First-principles data

Ca0.64Ti0.26La0.1 metallic glass by r2SCAN (remark: a learned potential made the glass; the alloy has partly unmixed) => Kubo-Greenwood resistivity at 300 K 149 μΩ-cm
Ta0.62Cu0.23Ir0.08Pt0.07 metallic glass by r2SCAN (remark: a learned potential made the glass; some cells are partly ordered) => Kubo-Greenwood resistivity at 300 K 162 μΩ-cm